With r2SCAN+rVV10, we obtain for substitutional cobalt on the tantalum site in fergusonite LuTaO4 (space group C2/c) (1 of 4 replaced) a net spin moment of the cell of 2 μB and a largest spin moment on one atom of 1.182 μB.
Calculations on La2InGa (space group Fm-3m) with r²SCAN yield an absorption of a small sphere in water (400 to 700 nm) of 17 μm²/μm³ and an absorption of a small sphere in water (700 to 1350 nm) of 3.6 μm²/μm³.